DFT results

Ca$_3$Mg$_6$SnGeSi$_3$ (space group P6$_3$) | r2SCAN | unit cell volume 628.3 Å³ | number of formula units Z 2
Hg$_2$GeSiBi$_4$ (space group I-4) | HSE06 | unit cell volume 549.0 Å³ | number of formula units Z 2 | volume per atom 34.31 Å³
Ag$_2$MgC$_2$O$_6$ (space group R-3) | MACE-MPA-0 (machine-learned potential) | unit cell volume (hexagonal axes, 33 atoms) 385.9 Å³
ordered Ga$_{0.25}$Al$_{0.75}$As (space group Pmm2) | PBEsol | cell volume V 182.4 Å³ | number of atoms in the cell 8
Pd2Ni2GeSi3 (space group Pm) | PBEsol | volume of the unit cell (8 atoms) 108.4 Å³
MoTiN$_2$ (space group P-6m2) | PBEsol | volume of the conventional unit cell 38.10 Å³ | number of atoms in the cell 4
AgCr$_5$S$_8$ (space group Cm) | r2SCAN | volume of the unit cell 533.4 Å³ | number of formula units Z 2
AsSe$_2$ (space group C2/m) | r2SCAN+D3(BJ) | unit cell volume 305.3 Å³ | number of atoms in the cell 12